crystal, space group, theory, result
hexagonal Zr2CSb2, "P63/mmc, No. 194", r²SCAN, unit-cell volume 230.7 Å³; number of formula units Z 2
tetragonal Cd2SiTe4, "I-42m, No. 121", GAM, cell volume 530.5 Å³; number of atoms in the cell 14; volume per atom 37.89 Å³
monoclinic GaNaAs, "C2/m, No. 12", rSCAN, conventional cell volume (12 atoms) 279.3 Å³
γ-indium monoselenide, "R3m, No. 160", "PET-MAD (a learned potential that was trained on r2SCAN), at its own relaxed structure and not DFT's", unit cell volume (hexagonal axes) 362.4 Å³; number of atoms in the cell 12
Re2Cr, P-3m1, PET-MAD-S 1.6 (machine-learned potential), volume of the conventional unit cell 41.55 Å³; number of atoms in the cell 3; volume per atom 13.85 Å³
Ti3ZrO8, P-4m2, r²SCAN, conventional cell volume 122.5 Å³; number of formula units Z 1; volume per atom 10.21 Å³
wurtzite aluminum nitride, -, PBE, unit cell volume (Z = 2) 42.58 Å³
hexagonal close-packed lanthanum, -, AM05, unit-cell volume 71.63 Å³; number of atoms in the cell 2
tetragonal Pb3CdO4, "P4mm, No. 99", PBE+D3(BJ), volume of the unit cell 152.2 Å³; number of formula units Z 1; volume per atom 19.02 Å³
LiScI4, C2/m, LDA, unit cell volume 374.2 Å³; number of atoms in the cell 12; volume per atom 31.18 Å³
tetragonal CdEr2Ge2, "P4/mbm, No. 127", r²SCAN, unit cell volume (10 atoms) 215.7 Å³
antiperovskite MgCNi3, -, SevenNet-0 (machine-learned potential), volume of the conventional unit cell (5 atoms) 55.36 Å³
orthorhombic Pd3Tl2S4, "Fmmm, No. 69", r²SCAN, volume of the unit cell 817.2 Å³; number of atoms in the cell 36
tetragonal Pd2Ni2Fe7Cu3, "P4mm, No. 99", PBEsol, volume of the conventional unit cell 164.4 Å³; number of formula units Z 1; volume per atom 11.74 Å³
monoclinic Ag4Pt5Ti3, "Cm, No. 8", PET-OMat-S (machine-learned potential), volume of the unit cell (24 atoms) 396.5 Å³
HfZrSi4N6, P3m1, PBEsol, volume of the conventional unit cell (12 atoms) 125.0 Å³; volume per atom 10.41 Å³